Computed values

## LiBiS2 (I41/amd)
r2SCAN+rVV10 results
unit cell volume: 340.3 Å³
number of atoms in the cell: 16